TiTaC2 (P4/mmm, #123) by r2SCAN => cell volume (Z = 1) 42.78 Å³
BaMg2Sb2 (Cmc21, #36) by PET-OMat-S (machine-learned potential) => cell volume (Z = 4) 631.1 Å³
defect antifluorite Li6CoO4 by rigid-ion Morse (force field) => cell volume 200.7 Å³, number of formula units Z 2
RbTlNi3S4 (Fmm2) by r2SCAN+rVV10 => cell volume (36 atoms) 764.6 Å³
KMgAlH6 (I4/mmm, #139) by r2SCAN => cell volume 420.1 Å³, number of formula units Z 4
RbCuO (Cmcm) by PBE => cell volume (Z = 4) 296.6 Å³
In5P2As2Sb (I-4m2, #119) by GFN1-xTB (tight binding) => cell volume 571.2 Å³, number of atoms in the cell 20, volume per atom 28.56 Å³
CaAl2Si2 (P-3m1, #164) by r2SCAN => cell volume (Z = 1) 105.3 Å³